Calculated properties

Crystal & Symmetry & Functional & Remark & Result \\
\hline
crystalline MoVC2/Al2O3 interface, with 4.5 interfacial O atoms per nm² & - & DFT-r2SCAN & a learned potential made the glass & work function of the parted electrode 5.034 eV \\
Ba4PBr5 & Immm, No. 71 & PET-OMat-S (machine-learned potential) & - & volume 41.3 Å³ per atom \\
U4Tc7Si6 & Im-3m, No. 229 & DFT-r2SCAN & - & volume 16.2 Å³ per atom \\
WPd2Cu & P4/mmm, No. 123 & DFT-r2SCAN & - & wavelength (dip in reflectance) 460 nm; reflectance (dip in reflectance) 56 % \\
Zr3GeO & Cmcm & SevenNet-0 (machine-learned potential) & - & formation energy -1.42 eV per atom \\
KLaO2 & P63/mmc, No. 194 & DFT-PBEsol & - & lowest optical phonon at the zone centre (negative if imaginary) 35.54 cm⁻¹; mean electronic relative permittivity 3.754; long-wavelength refractive index (mean over directions) 1.938; birefringence (extraordinary less ordinary index) -0.213 \\
stannite Cu2CdSiTe4 & I-42m, No. 121 & Boltzmann equation in r²SCAN+rVV10 & - & share of the lattice thermal conductivity that is tunnelling between modes at 300 K by the Boltzmann equation in r2SCAN 1.94 %; ratio of the best direction's lattice thermal conductivity to the worst's at 300 K by the Boltzmann equation in r2SCAN 1.28; lattice thermal conductivity in its worst direction at 300 K by the Boltzmann equation in r2SCAN 4.25 W/(m K); mean width of the phonons, as a share of their frequency, at 300 K by the Boltzmann equation in r2SCAN 1.57 %; mean lattice thermal conductivity at 300 K by the Boltzmann equation in r2SCAN 5.04 W/(m K) \\
Ca3InO & Pm-3m & DFT-r2SCAN & - & field gradient Vzz (Ca) -2.92 ×10²¹ V/m²; field gradient's asymmetry (Ca) 0.00; quadrupole coupling size (Ca) 2.88 MHz; highest NQR line (Ca) 0.617 MHz; field gradient Vzz (In) 0.00 ×10²¹ V/m²; field gradient Vzz (O) 0.00 ×10²¹ V/m² \\
AgAu3Ga2 & C2/c, No. 15 & DFT-r2SCAN & - & electrons per atom (filled shells, Ag 4d) 9.9; band centre from the Fermi level (filled shells, Ag 4d) -4.64 eV; electrons per atom (filled shells, Au 5d) 9.6; band centre from the Fermi level (filled shells, Au 5d) -4.93 eV; electrons per atom (filled shells, Ga 4s) 1.3; band centre from the Fermi level (filled shells, Ga 4s) -6.67 eV \\
Ag8BiTe6 & R-3, No. 148 & r²SCAN+rVV10 & - & band centre from the Fermi level (filled shells, Te 5s) -10.92 eV; electrons per atom (filled shells, Te 5p) 4.5; band centre from the Fermi level (filled shells, Te 5p) -2.39 eV \\
La2Zn5In3 & Ibam, No. 72 & DFT-r2SCAN & - & volume 22.0 Å³ per atom \\
KTbP4O12 & P21, No. 4 & DFT-r2SCAN & signs depend on the cell's orientation & Pockels coefficient (r61) -0.06 pm/V; Pockels coefficient (r63) 0.03 pm/V \\
Sn3O4 & C2/m & r²SCAN+rVV10 & - & magnetic moment 0.00 μB per atom \\
Ca2Pt3O8 & R-3m, No. 166 & DFT-HSE06 & - & computed least direct gap 3.07 eV \\
Na6BeO4 & P63mc, No. 186 & DFT-HSE06 & - & computed least direct gap 3.65 eV; computed band gap with spin-orbit coupling 3.64 eV \\
C2/m Al2O3(100) on Amm2 KNbO3(100) & - & r²SCAN+rVV10 & - & work of separation 0.83 J/m²; shortest distance across 1.95 Å; interface dipole 2.73 eV \\